Calculated properties

According to BEEF-vdW, SnHgSe2 [R3m] has a unit-cell volume (hexagonal axes) of 419.8 Å³ and a number of formula units Z of 3.
According to MS0, NiAs-type CrTe has a unit-cell volume (4 atoms) of 92.74 Å³ and a volume per atom of 23.19 Å³.
At the DFT (r2SCAN) level, Hf<sub>2</sub>S [P6<sub>3</sub>/mmc, no. 194] shows a conventional cell volume of 115.9 Å³ and a number of formula units Z of 2.
At the r2SCAN+rVV10 level, AlO(NO<sub>3</sub>) [P2<sub>1</sub>/c, no. 14] shows a cell volume V (Z = 4) of 267.1 Å³.
According to r2SCAN+rVV10, CoO(OH) [Pmn2<sub>1</sub>, no. 31] has a unit cell volume of 54.00 Å³, a number of atoms in the cell of 8 and a volume per atom of 6.750 Å³.
At the r2SCAN+rVV10 level, InAlSb<sub>2</sub> [P-4m2, no. 115] shows a volume of the unit cell (4 atoms) of 127.0 Å³.
At the BEEF-vdW level, 1T-SnS<sub>2</sub> shows a cell volume of 76.86 Å³ and a number of formula units Z of 1.
According to r2SCAN+SOC, NiAl2 [Cmcm] has a volume of the conventional unit cell of 157.1 Å³ and a number of formula units Z of 4.